Simulation summary

r²SCAN+U gives RbPu(SO4)2 in P2/c a sizes of spin moments (with spin-orbit coupling, Pu) of 4.34 μB. PET-OMAD-S+D3(BJ) (machine-learned potential) gives Sr₄N₂HBr in R-3m a lowest optical phonon at the zone centre (negative if imaginary) of 43.42 cm⁻¹. TASK gives ordered Ba₀.₅Sr₀.₅Au₂(11-20) in P6/mmm (9.5 Å film) a density of states within about 0.2 eV of the Fermi level of 0.216 states/eV per atom. r²SCAN gives CrRh3S4 in P-43m a mean Bader charge (Cr) of 1.09 e, a mean Bader charge (Rh) of 0.28 e and a mean Bader charge (S) of -0.49 e. HSE gives a phosphorus-on-silicon substitution in non-crystalline Zr–Si–O (16.7 at.% Zr, 16.7 at.% Si and 66.7 at.% O) (remark: this method failed its lab check; a learned potential made the glass) a standard deviation over sites of the transition level above valence band (+1/-1) of 0.25 eV. r²SCAN predicts that wurtzite GaN (at 600 K) has a median free path (heat carriers) of 140 nm, a median speed (heat carriers) of 4.0 km/s and a median lifetime (heat carriers) of 27 ps. r²SCAN gives the cerium yttrium nitride CeY₂N₃ in P-3m1 a reflectance (450 nm) of 26 %, a reflectance (550 nm) of 24 %, a reflectance (633 nm) of 22 % and a reflectance (650 nm) of 23 %. r²SCAN+rVV10 predicts that Ag₂BeGeTe₄ in I-4 (temperature: 300) has a lattice thermal conductivity in its best direction at 300 K by the Boltzmann equation in r2SCAN of 1.64 W/(m K), a mean lattice thermal conductivity with one isotope of each element at 300 K by the Boltzmann equation in r2SCAN of 1.55 W/(m K), a share of the heat-carrying phonons' scattering that is by four-phonon collisions at 300 K by the Boltzmann equation in r2SCAN of 24.9 %, a free path beyond which half of the heat is carried at 300 K by the Boltzmann equation in r2SCAN of 38.5 nm, a lattice thermal conductivity along a at 300 K by the Boltzmann equation in r2SCAN of 1.64 W/(m K) and a lattice thermal conductivity along b at 300 K by the Boltzmann equation in r2SCAN of 1.64 W/(m K). HSE gives the thallium chromium hafnium selenide TlCrHfSe₄ in P2/m a calculated band gap of 1.19 eV. r²SCAN predicts that the magnesium platinum aluminum silicide Mg₃PtAl₃Si₂ in P-62m has a bulk modulus of 94 GPa. r²SCAN predicts that Sc3In in Pmmn has a nearest neighbours (Sc–Sc) of 3.11 Å and a nearest neighbours (Sc–In) of 3.12 Å. r²SCAN+U gives Ag2NiSnF8 in P2/m an electron effective mass of 0.56 electron masses.